DFT results

r2SCAN+rVV10 gives C₁₈H₁₂F₂O₆ [P2₁/c] a per-atom electron population of the occupied F(2p) states of 5.3 and a centroid of the occupied F 2p PDOS (E_VBM = 0) of -5.66 eV.

DFT-r2SCAN gives ErCo6Ge6 [P6/mmm] a per-atom electron population of the occupied Ge(4p) states of 2.9 and a DOS-weighted average of E − EF over occupied Ge 4p states of -4.21 eV.

DFT-r2SCAN gives InPbTlF₆ [Imma] a per-atom electron population of the occupied F(2p) states of 5.6 and a centroid of the occupied F 2p PDOS (E_VBM = 0) of -2.65 eV.

DFT-r2SCAN predicts that TiCuKSeS₂ [P2₁/m] has a per-atom electron population of the occupied K(3p) states of 6.0, a DOS-weighted average of E − EF over occupied K 3p states of -14.50 eV, a per-atom electron population of the occupied Cu(3d) states of 9.7, a DOS-weighted average of E − EF over occupied Cu 3d states of -2.88 eV, a per-atom electron population of the occupied Ti(3d) states of 2.6 and a DOS-weighted average of E − EF over occupied Ti 3d states of -3.46 eV.

r2SCAN+rVV10 predicts that C₁₄H₁₅ClN₂OPd [P1̄] has a per-atom electron population of the occupied N(2p) states of 3.4, a centroid of the occupied N 2p PDOS (E_VBM = 0) of -5.71 eV, a per-atom electron population of the occupied H(1s) states of 0.6, a centroid of the occupied H 1s PDOS (E_VBM = 0) of -5.88 eV, a per-atom electron population of the occupied Pd(4d) states of 8.8 and a centroid of the occupied Pd 4d PDOS (E_VBM = 0) of -1.68 eV.

DFT-r2SCAN gives YMg2Ni9 [R-3m] a per-atom electron population of the occupied Y(4d) states of 2.4, a DOS-weighted average of E − EF over occupied Y 4d states of -2.91 eV, a per-atom electron population of the occupied Ni(3d) states of 8.9 and a DOS-weighted average of E − EF over occupied Ni 3d states of -1.96 eV.

DFT-r2SCAN predicts that AuNiMn [Cmcm] has a per-atom electron population of the occupied Mn(3d) states of 5.6, a DOS-weighted average of E − EF over occupied Mn 3d states of -3.08 eV, a per-atom electron population of the occupied Ni(3d) states of 8.9, a DOS-weighted average of E − EF over occupied Ni 3d states of -1.65 eV, a per-atom electron population of the occupied Au(5d) states of 9.7 and a DOS-weighted average of E − EF over occupied Au 5d states of -5.23 eV.

DFT-r2SCAN gives Pd₉Fe₂Sc [P4/mmm] a per-atom electron population of the occupied Sc(3d) states of 1.7, a DOS-weighted average of E − EF over occupied Sc 3d states of -2.67 eV, a per-atom electron population of the occupied Fe(3d) states of 6.3, a DOS-weighted average of E − EF over occupied Fe 3d states of -4.09 eV, a per-atom electron population of the occupied Pd(4d) states of 9.3 and a DOS-weighted average of E − EF over occupied Pd 4d states of -2.88 eV.

DFT-r2SCAN predicts that Ni₂PuSi₂ [I4/mmm] has a per-atom electron population of the occupied Pu(6d) states of 2.8, a DOS-weighted average of E − EF over occupied Pu 6d states of -3.53 eV, a per-atom electron population of the occupied Pu(5f) states of 5.3, a DOS-weighted average of E − EF over occupied Pu 5f states of -1.04 eV, a per-atom electron population of the occupied Ni(3d) states of 8.8 and a DOS-weighted average of E − EF over occupied Ni 3d states of -2.37 eV.

DFT-r2SCAN gives K2ZrSi2O7 [P21/c] a per-atom electron population of the occupied O(2p) states of 5.1 and a centroid of the occupied O 2p PDOS (E_VBM = 0) of -2.30 eV.

DFT-r2SCAN gives GaAgCa₂N [P2₁/m] a per-atom electron population of the occupied N(2p) states of 4.7 and a DOS-weighted average of E − EF over occupied N 2p states of -3.05 eV.

r2SCAN+rVV10 predicts that Rb2CuRhBr6 [P-3m1] has a per-atom electron population of the occupied Br(4p) states of 5.5 and a centroid of the occupied Br 4p PDOS (E_VBM = 0) of -3.36 eV.

DFT-r2SCAN predicts that GaCo₅ [C2/m] has a per-atom electron population of the occupied Co(3d) states of 7.8, a DOS-weighted average of E − EF over occupied Co 3d states of -2.83 eV, a per-atom electron population of the occupied Ga(4s) states of 1.3, a DOS-weighted average of E − EF over occupied Ga 4s states of -8.18 eV, a per-atom electron population of the occupied Ga(4p) states of 2.9 and a DOS-weighted average of E − EF over occupied Ga 4p states of -4.52 eV.

r2SCAN+rVV10 predicts that ZnNiTe [R3m] has a per-atom electron population of the occupied Zn(3d) states of 10, a DOS-weighted average of E − EF over occupied Zn 3d states of -7.31 eV, a per-atom electron population of the occupied Ni(3d) states of 9.0, a DOS-weighted average of E − EF over occupied Ni 3d states of -1.84 eV, a per-atom electron population of the occupied Te(5s) states of 1.9 and a DOS-weighted average of E − EF over occupied Te 5s states of -11.45 eV.

DFT-r2SCAN predicts that In₂Pt₂Ca [P2₁/m] has a per-atom electron population of the occupied Pt(5d) states of 9.2, a DOS-weighted average of E − EF over occupied Pt 5d states of -3.15 eV, a per-atom electron population of the occupied In(5s) states of 1.3, a DOS-weighted average of E − EF over occupied In 5s states of -5.86 eV, a per-atom electron population of the occupied In(5p) states of 2.2 and a DOS-weighted average of E − EF over occupied In 5p states of -3.14 eV.

DFT-r2SCAN predicts that PuZnPO [R-3m] has a per-atom electron population of the occupied Pu(6d) states of 1.6, a centroid of the occupied Pu 6d PDOS (E_VBM = 0) of -4.90 eV, a per-atom electron population of the occupied Pu(5f) states of 5.3, a centroid of the occupied Pu 5f PDOS (E_VBM = 0) of -0.94 eV, a per-atom electron population of the occupied Zn(3d) states of 10 and a centroid of the occupied Zn 3d PDOS (E_VBM = 0) of -7.84 eV.

DFT-r2SCAN gives Y8NiPd2 [C2/m] a per-atom electron population of the occupied Y(4d) states of 2.1, a DOS-weighted average of E − EF over occupied Y 4d states of -1.35 eV, a per-atom electron population of the occupied Ni(3d) states of 8.8, a DOS-weighted average of E − EF over occupied Ni 3d states of -2.00 eV, a per-atom electron population of the occupied Pd(4d) states of 9.2 and a DOS-weighted average of E − EF over occupied Pd 4d states of -3.39 eV.

r2SCAN+rVV10 gives Sn₃CuAs₄ [Pmn2₁] a per-atom electron population of the occupied Cu(3d) states of 9.7, a DOS-weighted average of E − EF over occupied Cu 3d states of -3.33 eV, a per-atom electron population of the occupied Sn(5s) states of 1.4, a DOS-weighted average of E − EF over occupied Sn 5s states of -8.37 eV, a per-atom electron population of the occupied Sn(5p) states of 2.2 and a per-atom electron population of the occupied As(4s) states of 1.7.

DFT-r2SCAN gives Ga₂InIr₂ [I4/mmm] a per-atom electron population of the occupied Ir(5d) states of 8.1, a DOS-weighted average of E − EF over occupied Ir 5d states of -2.51 eV, a per-atom electron population of the occupied In(5s) states of 1.2, a DOS-weighted average of E − EF over occupied In 5s states of -5.75 eV, a per-atom electron population of the occupied In(5p) states of 1.9 and a DOS-weighted average of E − EF over occupied In 5p states of -3.66 eV.

DFT-r2SCAN predicts that AlNi₂Ho₂ [Immm] has a per-atom electron population of the occupied Ho(5d) states of 2.2, a DOS-weighted average of E − EF over occupied Ho 5d states of -2.30 eV, a per-atom electron population of the occupied Ni(3d) states of 8.9, a DOS-weighted average of E − EF over occupied Ni 3d states of -2.06 eV, a per-atom electron population of the occupied Al(3p) states of 2.5 and a DOS-weighted average of E − EF over occupied Al 3p states of -2.59 eV.

DFT-r2SCAN gives MoRb₂O₂F₄ [Cmc2₁] a per-atom electron population of the occupied Rb(4p) states of 6.0, a centroid of the occupied Rb 4p PDOS (E_VBM = 0) of -7.59 eV, a per-atom electron population of the occupied Mo(4d) states of 3.2, a centroid of the occupied Mo 4d PDOS (E_VBM = 0) of -3.74 eV, a per-atom electron population of the occupied O(2p) states of 4.6 and a centroid of the occupied O 2p PDOS (E_VBM = 0) of -1.53 eV.

DFT-r2SCAN gives BaSn2F6 [C2/c] a per-atom electron population of the occupied Ba(5p) states of 5.9, a centroid of the occupied Ba 5p PDOS (E_VBM = 0) of -10.80 eV, a per-atom electron population of the occupied Sn(5s) states of 1.6, a centroid of the occupied Sn 5s PDOS (E_VBM = 0) of -3.11 eV, a per-atom electron population of the occupied Sn(5p) states of 0.9 and a centroid of the occupied Sn 5p PDOS (E_VBM = 0) of -2.99 eV.

DFT-r2SCAN gives Ga₂RhSr [Cmcm] a per-atom electron population of the occupied Rh(4d) states of 8.5, a DOS-weighted average of E − EF over occupied Rh 4d states of -2.44 eV, a per-atom electron population of the occupied Ga(4s) states of 1.2, a DOS-weighted average of E − EF over occupied Ga 4s states of -6.46 eV, a per-atom electron population of the occupied Ga(4p) states of 2.3 and a DOS-weighted average of E − EF over occupied Ga 4p states of -2.70 eV.

DFT-r2SCAN gives Ga₄Zn₃ScLa₂ [P4̄m2] a per-atom electron population of the occupied La(5d) states of 2.3, a DOS-weighted average of E − EF over occupied La 5d states of -2.07 eV, a per-atom electron population of the occupied La(4f) states of 0.2, a DOS-weighted average of E − EF over occupied La 4f states of -1.32 eV, a per-atom electron population of the occupied Sc(3d) states of 1.8 and a DOS-weighted average of E − EF over occupied Sc 3d states of -1.34 eV.